Calculated properties

## CoPd7 (Fm-3m)
DFT-PBEsol results
current-weighted average electron MFP ⟨ℓ⟩ at room temperature: 33 nm
conductivity spin polarization (σ_maj − σ_min)/(σ_maj + σ_min): 80 %